Calculated properties

| compound | symmetry | case | theory | remark | result |
|---|---|---|---|---|---|
| tetragonal PtRh2Ta | P4/mmm | - | r2SCAN meta-GGA | - | C_abs/V of a small sphere in water (400–700 nm) 6.1 μm²/μm³; C_abs/V of a small sphere in water (700–1350 nm) 3.3 μm²/μm³ |
| hexagonal PdTe2Y6 | P-62m | - | r2SCAN+rVV10 | - | average net Bader charge per Y atom 1.08 e; average net Bader charge per Pd atom -2.66 e; average net Bader charge per Te atom -1.87 e |
| tetragonal AgAu2In2Sn3 | P-4m2 | - | DFT (PBEsol) | - | formation enthalpy 0.0 eV per atom |
| orthorhombic HRhS2 | Pmn21 | -2% biaxial strain in the (010) plane | PET-OMAD-S+D3(BJ) (machine-learned potential) | - | elastic strain energy 6.159 meV per atom; ⟨σ∥⟩ (tension positive) -3.483 GPa |
| tetragonal NbAs(103)/fcc Au(100) interface, coincidence cell 3 | - | - | r2SCAN+rVV10 | - | interfacial work of separation 1.97 J m-2; minimum distance across the interface d_min 2.51 angstrom; contact potential difference Φ(NbAs) − Φ(Au) -0.231 eV |
| monoclinic C3La2Mo2 | P21/c | - | r2SCAN meta-GGA | - | per-atom electron population of the occupied La(5d) states 2.1; per-atom electron population of the occupied La(4f) states 0.2; DOS-weighted average of E − EF over occupied La 4f states -1.99 eV; per-atom electron population of the occupied Mo(4d) states 5.0; DOS-weighted average of E − EF over occupied Mo 4d states -3.26 eV; per-atom electron population of the occupied C(2p) states 3.1 |
| orthorhombic ordered Ba0.75Sr0.25HfO3 | Amm2 | +1.2% biaxial strain in the (001) plane | DFT (PBEsol) | - | lattice parameter a 8.349 angstrom; length of lattice vector b 8.352 angstrom; c lattice constant 8.256 angstrom; density 8.108 g cm⁻³; average distance from each atom to its closest neighbor 2.221 angstrom; shortest O nearest-neighbour distance 2.064 angstrom |
| monoclinic GaIr2 | P2/m | neutral gallium-site vacancy (V_Ga), 24-atom cell | r2SCAN meta-GGA | - | average outward relaxation of the first-neighbor shell around the defect -0.028 angstrom; maximum atomic displacement in the host lattice 0.164 angstrom |
| tetragonal CrRhTi2 | P4/mmm | (110) slab, 4.2 Å film | HSE12 | doubtful: it includes the strain energy of another functional's geometry | γ_surf 2.6 J m-2 |
| trigonal C4Hf2MoSi | P3m1 | +2.25% uniaxial strain along [1-100] | r2SCAN meta-GGA | - | lowest Γ-point phonon frequency excluding acoustic modes (imaginary reported as negative) 36.91 cm-1 |
| monoclinic AlGaMgSe2Te2 | C2 | - | r2SCAN+rVV10 | - | first moment of the normalized magnesium partial phonon density of states 230 cm-1; first moment of the normalized gallium partial phonon density of states 169 cm-1; first moment of the normalized aluminum partial phonon density of states 300 cm-1; first moment of the normalized tellurium partial phonon density of states 105 cm-1; first moment of the normalized selenium partial phonon density of states 140 cm-1 |
| Y2IrB6 | Pbam | - | r2SCAN meta-GGA | - | Fermi-level DOS projected onto Y 4d orbitals (per eV per Y atom) 0.43; Fermi-level DOS projected onto Ir 5d orbitals (per eV per Ir atom) 0.62; Fermi-level DOS projected onto B 2p orbitals (per eV per B atom) 0.12 |
| CrVO4-type InO4P | Cmcm | indium-site vacancy (V_In) | r2SCAN with HSE06 band edges | further charges may be stable | E(-2/-3) - E_VBM 2.96 eV; E_CBM - E(-2/-3) 1.50 eV |
| hexagonal BaNiO3 | P63mc | - | GW (G0W0@PBEsol) | - | theoretical energy band gap 2.4 eV |
| monoclinic ordered ScGe0.5Si0.5 | P21/m | - | r2SCAN meta-GGA | - | ρλ along the worst axis 55.6 ×10⁻¹⁶ Ω m² |
| rhombohedral LaAlO3 | R-3c | La vacancy | HSE06 hybrid DFT | - | spin magnetic moment in the +2 charge state 5 μ_B; spin magnetic moment in the +1 charge state 4 μ_B; spin magnetic moment in the -1 charge state 2 μ_B; spin magnetic moment in the -2 charge state 1 μ_B; spin magnetic moment in the -3 charge state 0 μ_B |
| cubic HfNb3P4 | Pm-3m | - | PBEsol+DMFT | - | largest long-lived d-shell local moment in the paramagnetic state 0.158 μ_B; largest unscreened (instantaneous) d-shell local moment 1.753 μ_B; quasi-particle mass in units of the bare band mass 1.119 |
| monoclinic BaO4Te | P21/c | no spin | r2SCAN meta-GGA | - | formation enthalpy -2.0 eV per atom |
| rhombohedral BaF6Pt | R-3m | - | DFT-LDA | - | conduction-band effective mass 1.35 m_0 |
| CuOsO3 | I4122 | - | r2SCAN+U | - | density 7.80 g cm⁻³; formation energy ΔEcp relative to the most competing phases 196 meV per atom; DOS at the Fermi level 0.05 per eV per atom |
| rhombohedral Ga3O7P | R3m | - | DFT (PBEsol) | - | lowest Γ-point phonon frequency excluding acoustic modes (imaginary reported as negative) 60.84 cm-1; isotropic average of the lattice thermal conductivity tensor at 300 K 6.624 W/(m·K); c-axis lattice thermal conductivity at 300 K 6.500 W/(m·K) |
| tetragonal AlFeHf4 | P4/mcc | - | r2SCAN meta-GGA | - | ε1 at 633 nm -0.56; Im(ε) at 633 nm 16 |
| tetragonal ordered BeSn0.5Si0.5As2 | I-4 | arsenic-site vacancy (V_As) | r2SCAN with HSE06 band edges | - | zero-phonon transition energy for electron capture by the q = +1 defect 0.94 eV; relaxation energy for electron capture in charge state +1 0.21 eV; average vibrational quantum for electron capture by a centre of charge +1 28 meV; lower bound on the Huang–Rhys factor S for electron capture in charge state +1 7.5; classical electron capture barrier ΔEb (initial charge +1) 0.64 eV; photoluminescence peak energy for radiative recombination of a conduction-band electron with the defect in charge state +1 0.73 eV |
| monoclinic ordered Ga0.25Al0.75N | Pm | iron dopant on a gallium site (Fe_Ga) | r2SCAN with HSE06 band edges | - | 0–0 transition energy for hole capture starting from charge state -1 3.65 eV; relaxation energy for hole capture in charge state -1 0.57 eV; ⟨ħω⟩ (h⁺ capture, initial q = -1) 83 meV; lower-bound Huang-Rhys factor for capture of a hole by the defect with charge -1 6.8; ΔEb (classical, nonradiative hole capture, q = -1) 4.18 eV; luminescence band maximum for radiative capture of a hole by the defect with charge -1 3.08 eV |